With vdW-DF, we obtain for ordered Mg0.2Cd0.4Zn0.4O (#1) an electron effective mass of 0.17 m_e.
Calculations on pyrochlore Pm2Hf2O7 with r²SCAN yield an electron effective mass of 0.70 m_e.
Calculations on PdC6N4H8Cl2 (#2) with r2SCAN+rVV10 yield an electron effective mass of 8.40 m_e.
With r²SCAN, we obtain for NaTaSb2O8 (Cmmm) an electron effective mass of 0.37 m_e.
With r2SCAN+rVV10, we obtain for C6H5ClN6 (Pc) an electron effective mass of 3.80 m_e.
Calculations on PbMgMn2F8 (#65) with r2SCAN+U yield an electron effective mass of 1.00 m_e.
Calculations on Rb4AuCl3 (#65) with r²SCAN (remark: doubtful) yield an electron effective mass of 0.87 m_e.
With r²SCAN, we obtain for Rb2CrH5 (#123) an electron effective mass of 1.00 m_e.